DFT results

- K2Na2O(O2) [P-6m2]: r2SCAN theoretical density 2.55 g/cm^3, E_compound − E_competing phases 73 meV per atom, cohesive energy per atom 2.95 eV atom⁻¹
- KAl(CO3)2 [C2/c]: r²SCAN+rVV10 G 33 GPa, modulus of elasticity in tension 88 GPa